With HSE06 hybrid DFT, we obtain for Ti$_2$BiSb$_3$ in No. 42 (under biaxial strain of +1% in the (001) plane) a calculated band gap of 0.0 eV.
Calculations on Y6CuSe3S2 in C2/m with r2SCAN meta-GGA yield a reflectance (450 nm) of 22 %, a reflectance (550 nm) of 36 %, a reflectance (633 nm) of 45 % and a reflectance (650 nm) of 46 %.
Calculations on Y$_2$TiAlN in No. 123 with r2SCAN meta-GGA yield a plasma frequency of 2.10 eV, a rms Fermi velocity of 3.03 ×10⁵ m/s, a resistivity times mean free path of 35.8 ×10⁻¹⁶ Ω m², a lowest plasma frequency of 1.85 eV, a highest plasma frequency of 2.52 eV and a resistivity times mean free path along best axis of 25.3 ×10⁻¹⁶ Ω m².
With r2SCAN meta-GGA, we obtain for La$_2$Pd$_6$Au in No. 164 a permittivity at 633 nm (ε1) of 0.61 and a permittivity at 633 nm (ε2) of 22.
Calculations on BaMoON$_2$ in No. 20 with r2SCAN meta-GGA yield a mean electron mass of 0.99 electron masses.
Calculations on CrV3(PO4)6 in R3 with HSE06 hybrid DFT yield a calculated band gap of 1.9 eV.
With r²SCAN+rVV10, we obtain for Tl$_3$POS$_3$ in No. 173 a distance to the next valence band of 0.00 eV.
Calculations on Pb$_2$UO$_5$ in No. 15 with DD-RSH-CAM with spin-orbit coupling yield a calculated band gap of 3.7 eV.
With r2SCAN meta-GGA, we obtain for Sc$_5$CoGa$_2$ in No. 55 a states at the Fermi level per eV per atom of its element (Sc 3d) of 0.47, a states at the Fermi level per eV per atom of its element (Co 3d) of 0.16, a states at the Fermi level per eV per atom of its element (Ga 4s) of 0.009 and a states at the Fermi level per eV per atom of its element (Ga 4p) of 0.28.
With r²SCAN+U, we obtain for BaCr(AsO$_4$)$_2$ in No. 12 (for T = 300 K) a cubic forces at classical thermal displacements percent of harmonic of 16, a four phonon percent of heat carrying phonons scattering of 20 and a tunnelling percent of conductivity of 13.
Calculations on Ba$_4$IrSn in No. 15 with r2SCAN meta-GGA yield a magnetisation of 0.041 T and a spin polarisation at Fermi level of 22 %.
With a dielectric-dependent hybrid+SOC, we obtain for the interface of bismuth scandate with Sr$_{0.5}$Pb$_{0.5}$Hf$_{0.5}$Ti$_{0.5}$O$_3$, coherently strained to (001)-oriented Sr$_{0.5}$Pb$_{0.5}$Hf$_{0.5}$Ti$_{0.5}$O$_3$ a hole barrier from the first layer into the second of -0.023 eV, a calculated first layer's gap of 3.503 eV and a calculated second layer's gap of 3.413 eV.
Calculations on NiIn$_4$Ag in No. 123 with MACE-MPA-0 (machine-learned potential) yield a volume of 21 Å³ per atom.
Calculations on Ca$_3$Au$_4$In in No. 166 with r2SCAN meta-GGA yield an elastic constant (C11) of 88.7 GPa, an elastic constant (C12) of 52.1 GPa, an elastic constant (C13) of 41.3 GPa, an elastic constant (C33) of 96.1 GPa, an elastic constant (C44) of 9.9 GPa and an elastic constant (C14) of 2.9 GPa.
Calculations on CaScGa2 in P4/mmm with r2SCAN meta-GGA yield a quadrupole coupling size (Sc) of 12.8 MHz, a highest NQR line (Sc) of 2.75 MHz, a field gradient Vzz (Ga) of 0.64 ×10²¹ V/m², a field gradient's asymmetry (Ga) of 0.00, a quadrupole coupling size (Ga) of 2.65 MHz and a highest NQR line (Ga) of 1.33 MHz.
Calculations on the (210) surface of ZrNi4Sb2 in P42/mnm (no spin) with DFT-LDA yield a surface energy of 1.2 J/m².
Calculations on CuGeIrS$_4$ in No. 74 with r2SCAN meta-GGA yield an electronic permittivity of 11.4, an ionic permittivity of 3.09, a refractive index of 3.37, a birefringence of 0.175, a reflectance below the gap of 0.294 and an electronic polarisability of 22.5 Å³ per formula unit.
Calculations on C$_5$H$_5$CdIN$_6$O in No. 14 with r²SCAN+rVV10 yield an energy above hull of 234 meV/atom, a cohesive energy of 4.58 eV/atom, a density of 2.52 g/cm³ and a formation energy with spin-orbit coupling of -0.122 eV/atom.
With r2SCAN meta-GGA, we obtain for ordered ZrSb$_{0.5}$As$_{0.25}$P$_{0.25}$ in No. 164 a plasma energy of 2.4 eV, a root mean square Fermi speed of 0.40 ×10⁶ m/s, a states of both spins at Fermi level of 0.30 per eV per atom, an electron phonon coupling lambda of 0.17, a transport electron phonon coupling of 0.20 and a phonon energy below which half of the transport coupling lies of 20 meV.
With r²SCAN+rVV10, we obtain for Zr$_2$Te$_2$Se in No. 164 a calculated layer band gap of 0.00 eV.
With r2SCAN meta-GGA, we obtain for CaPd$_2$Au$_3$ in No. 191 an elastic constant (C11) of 176 GPa, an elastic constant (C12) of 93.0 GPa, an elastic constant (C13) of 82.5 GPa, an elastic constant (C33) of 226 GPa and an elastic constant (C44) of 40.9 GPa.
Calculations on CsMg4AsP2 in P4/mmm with r²SCAN+rVV10 yield a field gradient Vzz (P) of -0.99 ×10²¹ V/m² and a field gradient's asymmetry (P) of 0.00.
Calculations on p-type carriers in CaGaTaO$_5$ in No. 15 with HSE06+SOC yield a highest power factor over relaxation time (300 K) of 14 ×10¹⁰ W/(m K² s), a highest power factor over relaxation time (600 K) of 27 ×10¹⁰ W/(m K² s) and a highest power factor over relaxation time (900 K) of 32 ×10¹⁰ W/(m K² s).
Calculations on LiMgLa2Ru2Si4 in C222 (+3% biaxial strain in the (001) plane, other dimensions held) with DFT-LDA yield a density of states within about 0.2 eV of the Fermi level of 0.803 states/eV per atom.